Simulation summary

When Ag2HgSnTe4 in I-42m (temperature: 300) is calculated with Boltzmann equation in the hybrid HSE06 (remark: k-mesh untested), the HSE06-BTE ⟨κl⟩ at room temperature is 1.18 W m⁻¹ K⁻¹, the lattice thermal conductivity along the least conductive direction at room temperature (BTE, HSE06) is 1.15 W m⁻¹ K⁻¹ and the ratio of maximum to minimum directional lattice thermal conductivity at room temperature from the Boltzmann transport equation with HSE06 is 1.04. We ran Boltzmann equation in the hybrid HSE06 on Zn3HfNbN5 in P2_1 (temperature: 300) and found that its HSE06-BTE ⟨κl⟩ at room temperature is 14.67 W m⁻¹ K⁻¹, its κL along the lowest-κL direction (HSE06, 300 K) is 12.9 W m⁻¹ K⁻¹, its ratio of maximum to minimum directional lattice thermal conductivity at room temperature from the Boltzmann transport equation with HSE06 is 1.24, its HSE06-BTE average phonon linewidth normalized by frequency at room temperature is 1.11 % and its κC/(κP + κC) at room temperature (phonon BTE, HSE06) is 1.73 %.